Calculated properties

Compound  Space group  System  Functional  Remark  Result
AlW₂Nb  No. 141  -  r²SCAN  -  atomic volume 16 A^3/atom
GaZnBaF₇  No. 14  oxygen replacing fluorine, Wyckoff 4e, fractional coordinates (0.02, 0.52, 0.73), defect formation energy minimized over allowed chemical potentials  r2SCAN with HSE06 band edges  -  energy of formation for net charge +1 with the electron chemical potential at the VBM 0.63 eV; energy of formation for net charge 0 with the electron chemical potential at the VBM 1.98 eV; energy of formation for net charge -1 with the electron chemical potential at the VBM 5.12 eV
cubic Rb₂TeCl₆(111)/tetragonal YPO₄(100) junction  -  -  r2SCAN+rVV10  -  work of interfacial separation 0.63 J m⁻²; shortest interfacial contact distance 2.75 Å; interface dipole -1.57 eV
Bi₂Sr₅OTe  No. 123  -  PBEsol+D3(BJ)  doubtful: the result may owe much to the strain of another method's geometry  computed band gap 0.8 eV
RbGa3(SeO3)2F6  P63mc  -  r2SCAN shifted to the HSE06 gap  -  photon energy at which the direct absorption coefficient reaches 1 μm⁻¹ 7.03 eV; computed absorption onset relative to the band gap 0.07 eV; photon energy at which the direct absorption coefficient reaches 10 μm⁻¹ 7.10 eV; direct optical absorption coefficient α at λ = 589 nm 0.00 per μm; ideal solar cell efficiency η (thickness L = 0.5 μm, direct absorption) 0.0 %
ZrBi₃Ag₃Se₈  No. 166  -  HSE06  -  computed band gap 0.9 eV
ε-vanadium oxyphosphate  No. 9  positive charge carriers (holes)  HSE06 with spin–orbit coupling  -  S (900 K, doping 1e+18 cm⁻³) 818 μV/K; S (900 K, doping 1e+19 cm⁻³) 620 μV/K; S (900 K, doping 1e+20 cm⁻³) 421 μV/K; S (900 K, doping 1e+21 cm⁻³) 223 μV/K
CaBi3O6  R-3  -  r2SCAN with spin–orbit coupling  The undoped crystal's own electrons and holes change the coefficient by 10 μV/K or more up to 10²¹ per cm³ at 300 K, up to 10²¹ at 600 K and up to 10²¹ at 900 K, and the second set's often at heavier doping and lower temperature too. Those values hang on the overlap, and on giving electrons and holes the same relaxation time. r2SCAN can close a real gap. HSE06 gives these bands no gap  ratio of electrical conductivity to relaxation time at 300 K without doping 150 ×10¹⁸ per Ω m s; ratio of electrical conductivity to relaxation time at 600 K without doping 140 ×10¹⁸ per Ω m s; ratio of electrical conductivity to relaxation time at 900 K without doping 140 ×10¹⁸ per Ω m s
CuNb₂C  No. 166  -  LAK  -  computed band gap 0.0 eV
IrLa₄O₇  No. 12  -  HSE06  -  computed band gap in one spin channel 2.87 eV
TaW  Cmmm  -  r²SCAN  -  Ta 5d orbital occupancy per atom 4.0; centre of gravity of the occupied Ta 5d states with respect to the Fermi energy -2.05 eV; W 5d orbital occupancy per atom 5.0; centre of gravity of the occupied W 5d states with respect to the Fermi energy -2.22 eV
ZnCu₂O₄  No. 227  -  HSE06  -  computed band gap 1.6 eV
LiGaSe₂O₆  No. 122  -  r²SCAN  -  effective mass of electrons 3.50 m0
CuCa  No. 63  -  r²SCAN  -  lowest optical-branch frequency at the BZ center (negative for an imaginary mode) 122.0 cm-1
AuCaSi  No. 194  -  r²SCAN  -  Fermi-level DOS projected onto Ca 3d orbitals (per eV per Ca atom) 0.27; Fermi-level DOS projected onto Au 5d orbitals (per eV per Au atom) 0.14; Fermi-level DOS projected onto Si 3p orbitals (per eV per Si atom) 0.75
hexagonal zinc telluride  No. 186  +2.25% shear, axes [11̄00] and [112̄0]  SCAN+rVV10  -  total energy per atom referenced to zero strain 0.941 meV/atom; shearing stress 0.565 GPa
VSr₂N₃  No. 15  hydrogen in an interstitial position, growth conditions giving the lowest defect formation energy  r2SCAN with HSE06 band edges  -  energy of formation for net charge +1 with the electron chemical potential at the VBM -0.61 eV; energy of formation for net charge -1 with the electron chemical potential at the VBM 3.48 eV
rubidium nickel tribromide  No. 194  -  r2SCAN+U+rVV10  -  energy separation to the next valence band of the same spin 0.00 eV
TaPd5Zn4  P4/mmm  -  r²SCAN  -  K0 172 GPa
Mn3ZnN  P21/m  -  r²SCAN  -  minimum manganese–nitrogen bond distance d_min 1.99 Å; minimum manganese–zinc bond distance d_min 2.58 Å
PaBaRb₂Se₄  No. 10  -  r2SCAN+rVV10  -  formation energy -1.8 eV atom⁻¹
Ba14Sn3As12  R3  -  r2SCAN+rVV10  -  effective mass of electrons 4.80 m0
Ni₂Pd  No. 164  (0001) plane strained biaxially by +0.75%  rSCAN  -  magnetic moment per atom 0.6 μB/atom
AuPtSr  No. 74  -  r²SCAN  -  DOS(EF) (with SOC) 0.22 per eV per atom